Calculated properties

crystal; symmetry; system; method; remark; result
GeC; P3m1; -3% biaxial strain in the (0001) plane; r2SCAN+rVV10; -; ε⊥ (normal to the (0001) plane) 0.354 %
tetragonal Ni3PdPt12; P4/mmm; -; r²SCAN; -; V/N 14.5 A^3/atom
orthorhombic PuPt; Cmcm; -; r²SCAN; -; largest on-site spin moment (sphere-integrated) 4.89 Bohr magnetons
orthorhombic HoAu3; Pmmn; -; r²SCAN; -; incompressibility 118 GPa
tetragonal MgPd5P; P4/mmm; -; r²SCAN; -; "mean linear CTE at 300 K 11.5 ppm/°C; mean αL (300–1000 K) 12.1 ppm/°C; direction-averaged linear thermal expansivity at 300 K from a full quasi-harmonic calculation 12.4 ppm/°C; thermodynamic Gruneisen parameter (300 K) 2.08; isochoric temperature derivative of pressure at 300 K 5.4 MPa/K; volumetric expansion from zero-point vibrations relative to the static lattice 0.47 % of volume"
monoclinic Li2Sr2Al(PO4)3; P2_1/c; -; r2SCAN + SOC; -; r2SCAN-calculated gap including spin-orbit effects 6.28 eV
monoclinic Pr2Fe2Si2C; C2/m; -; r²SCAN; -; "average atomic basin volume of praseodymium from Bader analysis 20.0 Å3; average atomic basin volume of iron from Bader analysis 13.7 Å3; average atomic basin volume of silicon from Bader analysis 21.1 Å3; average atomic basin volume of carbon from Bader analysis 13.5 Å3"
trigonal La3OS2; P-3m1; -; r²SCAN; -; "3p orbital population per S atom (occupied states) 4.4; EF-referenced center of mass of the occupied S 3p partial DOS -4.62 eV"
monoclinic Rb2PuBr2Cl4; C2/m; -; r2SCAN+rVV10 shifted to the HSE06 gap; -; "n∞ 1.77; optical dielectric constant 3.13; real part of the complex refractive index at 589 nm 1.82; optical birefringence (λ → ∞) 0.066; optical birefringence at 589 nm 0.089; Abbe number (νd) 17"
tetragonal La4ScAg5; P4/mmm; -; r²SCAN; -; "La 5d partial density of states at the Fermi level per eV per La atom 1.23; La 4f partial density of states at the Fermi level per eV per La atom 0.12; Sc 3d partial density of states at the Fermi level per eV per Sc atom 1.07; Ag 4d partial density of states at the Fermi level per eV per Ag atom 0.075"
monoclinic Ba2Sn3O8; C2/m; -; r2SCAN shifted to the HSE06 gap; -; "n (λ = 589 nm, E at 3° to a) 1.86; refractive index at 589 nm nearly normal to the ab plane 1.88; b-axis refractive index at 589 nm 1.89"
hexagonal Ba4IrCuZn2; P-6m2; -; r²SCAN; -; density of electronic states g(E) within roughly 0.4 eV on either side of the Fermi level 0.758 states/eV per atom
orthorhombic Y2MoO5; Pnma; -; r2SCAN+U; -; "modulus of rigidity 110 GPa; modulus of elasticity 279 GPa"
TiAl3 (001)/MoSe2 (0001) contact; -; -; r2SCAN+rVV10 with HSE06 band edges; this method failed a lab check: a barrier's change between two metals on one substrate; "Ec − EF at the interface 0.519 eV; EF − Ev at the interface 0.883 eV"
amorphous Si25Ge23Te52; -; -; r2SCAN+rVV10; a learned potential made the glass; "mass density 4.705 g/cm^3; modulus of elasticity 26.028 GPa; ⟨CN⟩ 2.957; mean bond length 2.577 angstrom; energy of formation 0.059 eV per atom"
rhombohedral TlSmSe2; R-3m; -; r2SCAN+rVV10; -; formation enthalpy -1.60 eV per atom
rhombohedral Sm2Te; R-3m; (0001) face; the study of adsorption in HSE06 (starting from r2SCAN's structures); -; "O adsorption energy (HSE06) -3.63 eV; S adsorption energy (HSE06) -4.33 eV; ΔΔE_ads(O − S) from HSE06 hybrid DFT 0.705 eV"
rhombohedral Al2O3 (0001) grown on MgPdF6 (0001), fit 2; -; -; r2SCAN+rVV10; -; "work of separation W_sep 1.51 J/m2; shortest interfacial contact distance 1.96 angstrom; interfacial dipole energy -1.68 eV"
cubic CaPdPtIn; F-43m; -; r²SCAN; -; "plasma energy 6.35 eV; square root of the mean-square Fermi velocity 8.21 ×10⁵ m/s; ρλ 10.3 ×10⁻¹⁶ Ω m²"
tetragonal LaCu6Ge2; P4/mmm; -; r²SCAN; -; "La 5d partial density of states at the Fermi level per eV per La atom 0.70; La 4f partial density of states at the Fermi level per eV per La atom 0.088; Cu 3d partial density of states at the Fermi level per eV per Cu atom 0.11; Ge 4s partial density of states at the Fermi level per eV per Ge atom 0.051; Ge 4p partial density of states at the Fermi level per eV per Ge atom 0.32"
monoclinic Mg2RhSn2; C2/m; -; r²SCAN; -; incompressibility 63 GPa
cubic YScFe4; F-43m; -; r²SCAN; -; "modulus of rigidity 27 GPa; modulus of elasticity 74 GPa"
tetragonal Pt2Ni; I4_1/amd; (001) face, 11.4 Å thin film; GGA-PBEsol; -; surface energy σ 2.57 J/m2
rhombohedral Cs2Ni15Ir3In16Sb4; R3m; -; r2SCAN+rVV10; -; formation enthalpy -0.22 eV per atom